Simulation summary

- Ca3Mg3TlIn2Si3SbAs2 in P31m: r2SCAN with spin-orbit coupling band gap by r2SCAN with spin-orbit coupling 0.35 eV